DFT results

Am2SrRaO6 (P2_1/m)
functional: r²SCAN
E above hull: 30 meV atom⁻¹
cohesion energy: 5.51 eV per atom
density ρ: 9.02 g/cm³
energy of formation including the spin-orbit interaction: -3.108 eV per atom

NpCeRb2N4 (P2/m)
functional: r²SCAN
E above hull: 0.0 meV atom⁻¹
cohesion energy: 4.65 eV per atom
density ρ: 6.85 g/cm³
energy of formation including the spin-orbit interaction: -1.054 eV per atom

Ra2CmMoO6 (I4/mmm)
functional: r2SCAN+U
E above hull: 0.0 meV atom⁻¹
density ρ: 9.26 g/cm³
net magnetic moment: 0.00 μB per formula unit
energy of formation including the spin-orbit interaction: -2.907 eV per atom

MnNbO4 (P2/c)
functional: r2SCAN+U
E above hull: 17 meV atom⁻¹
density ρ: 5.35 g/cm³
experiment: MnNbO4 (rutile, P42/mnm): density 5.02 g/cm³ (293 K, pycnometry)